Simulation summary

compound	symmetry	method	result
In2GaF8	C2/m, monoclinic	DFT (r2SCAN)	α_s (opaque sample) 54 %; visible transmittance T_vis at a film thickness of 10 nm 99 %; hyperbolic bandwidth 0.26 eV; interband ε_2 averaged over 800–2500 nm 3.9
potassium heptafluorotantalate	Pnma, orthorhombic	DFT (r2SCAN)	d_NN(Ta–F) 1.95 Å; d_NN(K–F) 2.67 Å
SrSbAsO6	P312, trigonal	DFT (r2SCAN)	Kurtz–Perry effective second-harmonic generation coefficient d_KP 0.89 pm/V; maximum second-order NLO coefficient d for co-polarized fundamental and SH waves 1.29 pm/V; Miller δ 0.076 pm/V
Ba6Ag5	Immm, orthorhombic	DFT (r2SCAN)	volume-normalized absorption cross section of a small nanosphere in water (400–700 nm) 26 μm²/μm³; volume-normalized absorption cross section of a small nanosphere in water (700–1350 nm) 16 μm²/μm³
Y5Sc	Cm, monoclinic	DFT (r2SCAN)	electron count per formula unit in the interstitial region 0.48
CoVO4	Cmcm	r2SCAN+U	hole effective mass along [100] 1.2 m_0; hole effective mass along [001] 3.4 m_0; m_h* along b 44 m_0
LiSc4O5 (001) surface	I4/m, tetragonal	DFT (r2SCAN)	vacuum work function 2.58 eV
Ni2Fe3P6TeO24	R3, rhombohedral	r2SCAN+U	volume 12.1 Å³/atom
SrSnSb	Cmcm, orthorhombic	r2SCAN+rVV10	g(E_F) 0.60 per eV per atom
Lu(SeO3)F	P21/c	DFT (r2SCAN)	zz component of the Lu electric-field-gradient tensor in its principal axis system 9.38 ×10²¹ V/m²; electric field gradient asymmetry η at the lutetium nucleus 0.85; magnitude of C_Q(Lu) 791 MHz; position of the highest-frequency peak in the lutetium NQR spectrum 156 MHz; zz component of the Se electric-field-gradient tensor in its principal axis system -36.3 ×10²¹ V/m²; electric field gradient asymmetry η at the selenium nucleus 0.19
Ti6IrBi2	P-62m, hexagonal	DFT (r2SCAN)	formation energy per atom -0.36 eV per atom
beta-KCeF4	-	r2SCAN+U	RMS atomic displacement (K, a axis, 298 K) 0.108 Å; rms displacement of K along the b axis at 298 K 0.141 Å; u_rms,∥c(K, 298 K) 0.113 Å; RMS atomic displacement (Ce, a axis, 298 K) 0.082 Å; rms displacement of Ce along the b axis at 298 K 0.073 Å; u_rms,∥c(Ce, 298 K) 0.090 Å